First-principles data

When Sc3GaO6 in Cmc21 is calculated with r²SCAN shifted to the HSE06 gap, the RI at 589 nm (along a) is 2.03, the n_b(589 nm) is 2.01 and the n_c(589 nm) is 2.06.